Task: estimate the GGA-PBEsol result for Cu2Al2S3Se (space group C2, no. 5) (remark: doubtful).
Answer: cell volume 303.0 Å³ and number of atoms in the cell 16

Task: estimate the vdW-DF-cx result for Ga3BN2P2 (space group P3m1, no. 156).
Answer: cell volume 111.4 Å³, number of formula units Z 1 and volume per atom 13.93 Å³

Q: What does r²SCAN give for the sodium gold oxide Na5AuO3 (space group Ibam, no. 72)?
A: The cell volume is 1054 Å³ and the number of atoms in the cell is 72.

Task: estimate the r2SCAN-L result for Cu7Sn intermetallic (space group Fm-3m, no. 225).
Answer: cell volume (32 atoms) 417.2 Å³